Calculated properties

We ran r2SCAN+rVV10 on orthorhombic Ta3N5(001) covered by rhombohedral Ba3W2O9(01-12) and found that its work of separation is 0.96 J/m², its shortest distance across is 2.05 Å and its interface dipole is -0.86 eV.

When R3m MoS2(0001) on F-43m GaAs(110) is calculated with r2SCAN+rVV10, the work of separation is 0.26 J/m², the shortest distance across is 3.41 Å and the interface dipole is 0.15 eV.

When rhombohedral PdCoO2(0001) covered by hexagonal Sr(0001) is calculated with r2SCAN+rVV10, the work of separation is 4.73 J/m², the shortest distance across is 2.22 Å and the contact potential is -5.10 eV.

When hexagonal TaB2(0001) covered by monoclinic Pd5B2(100) is calculated with r2SCAN+rVV10, the work of separation is 4.56 J/m², the shortest distance across is 2.30 Å and the contact potential is -0.07 eV.